First-principles data

When Ge3Si4C5 in P3m1 is calculated with PET-OMat-S (machine-learned potential), the volume of the unit cell is 154.0 Å³ and the number of atoms in the cell is 12.